Calculated properties

Q: What does DFT-r2SCAN give for TaCo9Al2 (P4/mmm, no. 123)?
A: The Drude plasma energy ħΩ_p is 4.11 eV, the rms electron group velocity at EF is 3.61 ×10⁵ m/s, the product of resistivity and mean free path is 11.7 ×10⁻¹⁶ Ω m², the minimum plasma energy ħω_p is 2.35 eV, the largest intraband plasma frequency is 4.75 eV and the resistivity–mean free path product along the best axis is 9.17 ×10⁻¹⁶ Ω m².

Q: What does MACE-MPA-0 (machine-learned potential) give for BaLu2Se4 (Fd-3m, no. 227) (remark: without LO-TO splitting)?
A: The highest Γ-point phonon frequency is 185 cm^-1.

Q: What does PET-OMat-S (machine-learned potential) give for LaY2Fe3Si6 (C2/m, no. 12)?
A: The heat of formation is -0.64 eV/atom.

Q: What does DFT-r2SCAN give for Ni3Rh7 (P-1, no. 2)?
A: The N(EF) is 1.24 per eV per atom.